- AlB3N4 (Imm2): PET-MAD-S 1.6+D3(BJ) (machine-learned potential) conventional cell volume (16 atoms) 162.5 Å³
- LaZn4Ag2 (I4/mmm): DFT (PBEsol) cell volume (Z = 2) 245.4 Å³
- Eu2Cu6P5 (I4/mmm): PBE+U unit-cell volume 412.1 Å³, number of formula units Z 2
- Mg6HgSe3Te4 (R3m): AM05 unit cell volume (hexagonal axes) 1298 Å³, number of atoms in the cell 42
- Rb2BiOF5 (I4mm): SevenNet-0 (machine-learned potential) volume of the unit cell (18 atoms) 387.4 Å³, volume per atom 21.52 Å³
- AgAl3 (Cmmm): DFT (PBEsol) unit cell volume 130.5 Å³, number of formula units Z 2, volume per atom 16.32 Å³
- Sn3PbO4 (I4mm): SevenNet-l3i5+D3(BJ) (machine-learned potential) unit-cell volume (16 atoms) 291.9 Å³, volume per atom 18.24 Å³
- hcp zirconium: SCAN unit cell volume (2 atoms) 46.92 Å³, volume per atom 23.46 Å³
- ZrTiCN (P4/mmm): DFT (PBEsol) conventional cell volume 44.06 Å³, number of atoms in the cell 4
- Zr6PdZn5 (Immm): DFT (r2SCAN) volume of the unit cell 443.0 Å³, number of formula units Z 2, volume per atom 18.46 Å³
- Cu29Be3Ge4 (P31m): DFT (r2SCAN) cell volume V (36 atoms) 417.6 Å³
- BaKAuF6 (C2): r2SCAN+D3(BJ) conventional cell volume (18 atoms) 339.6 Å³, volume per atom 18.86 Å³
- BaMn(PO4)F2 (P2_1/c): r2SCAN+U unit cell volume 473.8 Å³, number of formula units Z 4, volume per atom 13.16 Å³
- Hf4Nb4InSn (Cmmm): DFT (PBEsol) unit cell volume 392.9 Å³, number of formula units Z 2
- LiCe3(PO4)4 (P1): r2SCAN+U cell volume 300.2 Å³, number of atoms in the cell 24, volume per atom 12.51 Å³
- Ga3ZrO6 (Pnnm): DFT (r2SCAN) conventional cell volume 967.2 Å³, number of atoms in the cell 80
- ErYO2Se (P3m1): DFT (r2SCAN) volume of the conventional unit cell (Z = 1) 84.85 Å³
- In6PAs5 (R3): DFT (PBEsol) unit cell volume (hexagonal axes) 998.5 Å³, number of atoms in the cell 36
- Zr6CuTe2 (P-62m): DFT (r2SCAN) conventional cell volume (Z = 1) 193.7 Å³
- Sr2Se3 (P-1): DFT (PBEsol) volume of the unit cell (5 atoms) 145.7 Å³
- CuPt2ScO6 (P2): DFT (r2SCAN) volume of the conventional unit cell (Z = 2) 225.0 Å³
- Sc2BiS (R-3m): r2SCAN+SOC unit-cell volume (hexagonal axes, Z = 3) 262.4 Å³
- CdSb2 (P-3m1): r2SCAN+rVV10 unit-cell volume 82.89 Å³, number of formula units Z 1
- Be4Sn4P4BiSb3 (P1): MACE-MPA-0 (machine-learned potential) unit cell volume (Z = 1) 383.6 Å³